When B5PSe2S2 in P3m1 is calculated with r2SCAN, the total spin moment is 0.00 μB per formula unit. We ran r2SCAN on tetragonal TbB2C2 in P4/mbm (remark: 4f moments left out) and found that its total spin moment is 0.00 μB per formula unit. We ran LDA on SrNiMnGe2 in I-4m2 and found that its total spin moment is 2.18 μB per formula unit. We ran r2SCAN on orthorhombic HfCaTeO6 in Pna21 and found that its total spin moment is 0.00 μB per formula unit. When cubic PdLi2Sb in F-43m is calculated with r2SCAN, the total spin moment is 0.00 μB per formula unit. When wurtzite GaAs is calculated with r2SCAN, the total spin moment is 0.00 μB per formula unit. We ran r2SCAN on rhombohedral RuNi4Li3O8 in R-3m and found that its total spin moment is 1.00 μB per formula unit. When trigonal Ga2CuAc3O9 in P-3m1 is calculated with r2SCAN, the total spin moment is 0.00 μB per formula unit. When Ag16Mg7SnGe8Se32 in P1 is calculated with HSEsol, the total spin moment is 0.00 μB per formula unit. We ran r2SCAN+rVV10 on triclinic InHg3AgTeS4 in P1 and found that its total spin moment is 0.00 μB per formula unit. When FeAu7 in I4/mmm is calculated with HSE06, the total spin moment is 0.00 μB per formula unit. We ran r2SCAN on Ca3LaAg2 in Pmc21 and found that its total spin moment is 0.19 μB per formula unit. When YbTaO4 in C2/c is calculated with PBE, the total spin moment is 1.00 μB per formula unit. We ran r2SCAN+U on chervetite (V2Pb2O7) and found that its total spin moment is 0.00 μB per formula unit. We ran r2SCAN+rVV10 on tetragonal FeAsO4 in I41md and found that its total spin moment is 0.00 μB per formula unit. We ran r2SCAN+rVV10 on monoclinic RbOH·3H2O in Cm and found that its total spin moment is 0.00 μB per formula unit. We ran r2SCAN on orthorhombic InLiSb4 in Pnma and found that its total spin moment is 0.00 μB per formula unit. When tetragonal InCuSi2As4 in I-4 is calculated with HSE06, the total spin moment is 0.00 μB per formula unit. We ran r2SCAN on Sc6As3Se2 in C2/m and found that its total spin moment is 0.00 μB per formula unit. We ran LDA on rhombohedral CuCo3W2 in R-3m (remark: another spin order may be lower) and found that its total spin moment is 1.82 μB per formula unit. When trigonal Pb4Ca2Se3Br6 in P-3m1 is calculated with r2SCAN+rVV10, the total spin moment is 0.00 μB per formula unit. We ran r2SCAN on orthorhombic Rh4SrBaAs4 in Cmmm and found that its total spin moment is 0.00 μB per formula unit. We ran mBEEF on trigonal FeOsSrO6 in P-31m (remark: not the ground state) and found that its total spin moment is 2.77 μB per formula unit. We ran r2SCAN on tetragonal TaHf2MgN4 in P4/mmm and found that its total spin moment is 0.00 μB per formula unit. When rhombohedral Al2Be3C3 in R3m is calculated with r2SCAN, the total spin moment is 0.00 μB per formula unit. We ran r2SCAN on rhombohedral Ti4C2ON in R-3m and found that its total spin moment is 0.00 μB per formula unit. When herbertsmithite (Cu3ZnO6H6Cl2) is calculated with r2SCAN, the total spin moment is 0.00 μB per formula unit. When triclinic Se6N2H6 in P-1 is calculated with r2SCAN+D4, the total spin moment is 0.00 μB per formula unit. When rhombohedral NiCoO3 in R-3 is calculated with r2SCAN, the total spin moment is 1.0 μB per formula unit. We ran r2SCAN on cubic Ir2WMg in Fm-3m and found that its total spin moment is 1.79 μB per formula unit. When cubic GaAcO3 in Pm-3m is calculated with r2SCAN, the total spin moment is 0.00 μB per formula unit. When rhombohedral InRh2Fe in R-3m is calculated with WC (remark: not the ground state), the total spin moment is 0.00 μB per formula unit.